tetragonal HgSrCl4 [I4_1/a, No. 88]; DFT-HSE06; theoretical band gap 4.09 eV
orthorhombic HfSiGe2O8 [Pmmm, No. 47]; DD-RSH-CAM; theoretical band gap 4.96 eV
orthorhombic SnInAu2 [Pmmn, No. 59], started as Pmmn; DFT-HSE06; theoretical band gap 0.00 eV
monoclinic C6H8Ag5N3O11S2 [C2/m, No. 12]; DFT-HSE06; theoretical band gap 3.36 eV